Simulation summary

hybrid DFT (HSE06) gives YZr4O9 in P1 a calculated minimum vertical gap between the valence and conduction bands of 1.07 eV and a calculated band gap in the presence of spin-orbit coupling of 0.96 eV.